First-principles data

| Formula | Symmetry | Case | Method | Result | experimental value |
|---|---|---|---|---|---|
| LiAu2Ga | Fm-3m | - | r2SCAN | calculated density 12.60 g/cm3; atomisation energy per atom 3.23 eV/atom; density of states at the Fermi energy 0.247 per eV per atom | - |
| HfTaNbC3(110) surface | I4mm | thickness t = 6.8 Å | PBE | surface energy σ 1.45 J m-2 | - |
| MnFeO(PO4) | C2/c | - | r2SCAN+U | formation energy -2.19 eV/atom | - |
| LiNiFeO3 | Pm | - | r2SCAN+U | formation energy -1.68 eV/atom | - |
| Li5BC2 | C2/m | - | a learned potential, harmonic, on a structure that the potential relaxed and DFT didn't | lowest zone-center optical phonon frequency (MLIP, imaginary shown as negative) 145 cm⁻¹; highest zone-centre mode wavenumber from an ML force field neglecting LO/TO splitting 1457 cm⁻¹; minimum phonon frequency over cell-doubling q-points with a machine-learned interatomic potential (negative values denote imaginary frequencies) 66 cm⁻¹; most negative phonon frequency (MLIP, 0 if no imaginary modes) 0 cm⁻¹; MLIP maximum phonon frequency 1506 cm⁻¹; average vibrational frequency calculated with a machine-learned force field 448 cm⁻¹ | - |
| CuFeO(OH)2F | Cc | - | r2SCAN | volume per atom 8.5 Å^3/atom | - |
| Ga2SeS | R3m | - | r2SCAN+D4 | calculated density 4.50 g/cm3; formation energy ΔE_cp relative to the most competing phases 12 meV atom⁻¹ | - |
| TeO2 | Fdd2 | - | r2SCAN | calculated density 5.53 g/cm3; formation energy ΔE_cp relative to the most competing phases 14 meV atom⁻¹; atomisation energy per atom 3.69 eV/atom | TeO2 (P41212): cohesive energy 3.57 eV per atom (heats of formation); TeO2 (tetragonal 422, P41212): density 5990 kg/m³ |
| PbSi6C7 | R3m | - | MACE-MPA-0 (machine-learned potential) | volume per atom 11.6 Å^3/atom | - |
| manganous chloride | Pnnm | transition: Néel | r2SCAN+U fit to orders | mean-field Néel temperature T_N from energy mapping 120 K; Weiss temperature θ from a fit to spin-configuration energies -103 K; width of the magnon spectrum from mapping the energies of magnetic orders onto a spin model 14 meV; spin-wave velocity (total-energy mapping) 5.1 km/s | MnCl2 (phase not stated): Curie-Weiss temperature -3.3 K (perpendicular component) |
| Y2CdGe2 | P4/mbm | - | r2SCAN | magnetic moment per atom 0.00 Bohr magnetons per atom | - |
| KYSe2 | R-3m | - | HSE06@PBE | theoretical minimum direct band gap 3.729 eV | - |
| lanthanum aluminum germanide | P4/nmm | - | r2SCAN | DOS near E_F (about ±0.2 eV) 0.598 states/eV per atom | - |
| AgIBr | Cmce | - | r2SCAN+rVV10 | calculated density 5.79 g/cm3; atomisation energy per atom 2.30 eV/atom | - |
| KBaHg2 | Fm-3m | - | PBE | volume per atom 36.7 Å^3/atom | - |
| LiTlIn | P4mm | - | r2SCAN | solar absorption efficiency of a flat surface 18 %; −ε_1/ε_2 at 250 nm 1.99; reflectance at 250 nm 70 %; T_vis (daylight, 10 nm thick film) 21 %; reflectivity difference ΔR between polarisations at λ = 250 nm 9 points | - |